Computed values

[PBEsol] AuMoZr₂ [Fm-3m]: lowest optical phonon at the zone centre (negative if imaginary) = 127.3 cm⁻¹